compound  symmetry  theory  result
RbPu$_{2}$Cl$_{5}$  I4/mcm, no. 140  r2SCAN+rVV10  states at Fermi level with spin-orbit coupling 0.32 per eV per atom
Hf8C3N4  C2/m  DFT-r2SCAN  states at Fermi level with spin-orbit coupling 0.18 per eV per atom; cohesive energy with spin-orbit coupling 7.51 eV/atom